{"compound": "As3Sc7Se", "space_group": "No. 129", "method": "r2SCAN", "remark": "the magnetic order is undecided", "net magnetic moment [μB per formula unit]": 1.29}